Calculations on tetragonal LiRbTe in P4/nmm, tetragonal with HSE06+D3 yield a unit cell volume (6 atoms) of 177.0 Å³.

With EAM (force field), we obtain for Ni in Im-3m a volume of the conventional unit cell (2 atoms) of 21.23 Å³.

With r2SCAN, we obtain for orthorhombic AuCu5La2 in Amm2, orthorhombic a unit-cell volume (16 atoms) of 313.0 Å³.

With r2SCAN+rVV10, we obtain for orthorhombic Au2AgPS4 in I222, orthorhombic a unit cell volume (Z = 2) of 343.2 Å³.

Calculations on wurtzite GaAs in P63mc with PBEsol yield a unit cell volume of 90.65 Å³ and a number of atoms in the cell of 4.

With r2SCAN, we obtain for Mn3SeS2 in Cmcm a unit cell volume of 430.3 Å³ and a number of formula units Z of 4.

Calculations on SnSi3C4 in Amm2 with r2SCAN yield a unit-cell volume of 187.1 Å³ and a number of formula units Z of 2.

Calculations on monoclinic BaSbO3 in C2/m, monoclinic with PBEsol yield a unit cell volume of 301.2 Å³ and a number of atoms in the cell of 20.

Calculations on rhombohedral Sn4Ni3Pt in R3m, rhombohedral with PET-OMat-S (machine-learned potential) yield a unit-cell volume (hexagonal axes) of 428.7 Å³, a number of formula units Z of 3 and a volume per atom of 17.86 Å³.

With r2SCAN, we obtain for Ca3Ge9B36C in R3m a cell volume (hexagonal axes, Z = 3) of 1526 Å³ and a volume per atom of 10.38 Å³.

With r2SCAN+rVV10, we obtain for β1-ThK2F6 a unit-cell volume of 139.2 Å³, a number of atoms in the cell of 9 and a volume per atom of 15.47 Å³.

With r2SCAN, we obtain for orthorhombic Zn4Ni2Ba13 in Immm, orthorhombic a unit-cell volume of 1772 Å³ and a number of formula units Z of 2.

With r2SCAN+rVV10, we obtain for KNa2P in P63/mmc a cell volume of 219.9 Å³, a number of atoms in the cell of 8 and a volume per atom of 27.49 Å³.

With r2SCAN, we obtain for KAu3Sn3 in Pmmn a unit cell volume of 340.6 Å³, a number of atoms in the cell of 14 and a volume per atom of 24.33 Å³.

Calculations on rhombohedral HgBaTe2 in R-3m, rhombohedral with WC yield a unit cell volume (hexagonal axes, Z = 3) of 413.9 Å³.

Calculations on Sr2CoVO6 in P4/mmm with PET-OMat-S (machine-learned potential) yield a cell volume of 118.3 Å³ and a number of formula units Z of 1.